Crystal & Symmetry & Theory & Specific heat capacity at room temperature [kJ/(kg K)] \\
\hline
hexagonal BiAgBa & P63/mmc & r2SCAN+rVV10 & 0.165 \\
wurtzite AlN & P63mc & DFT-r2SCAN & 0.734 \\
monoclinic Cu2GdO4 & C2/c & DFT-r2SCAN & 0.397 \\
ZnO2 & Pa-3 & DFT-r2SCAN & 0.602 \\